Calculated properties

## monoclinic HfO2 [P21/c], C on O's site next to interstitial H
hybrid DFT (HSE06) results
remark: shallow levels aren't counted
lowest stable charge state: -3 e

## zinc-blende GaAs [F-43m], Ga on As's site next to Sn on Ga's site
hybrid DFT (HSE06) results
remark: Ga_As–Sn_Ga(-1) can rearrange into a lower defect; shallow levels aren't counted
lowest stable charge state: -1 e

## wurtzite beryllium monoxide, complex of Li at the Be position and the O vacancy (Li_{Be}–V_{O})
hybrid DFT (HSE06) results
remark: some electrons of Li_Be–v_O(-4) may be the host's own; Li_Be–v_O(-4) has rearranged away from the named sites; Li_Be–v_O(-4) may not be converged; shallow levels aren't counted
lowest stable charge state: -4 e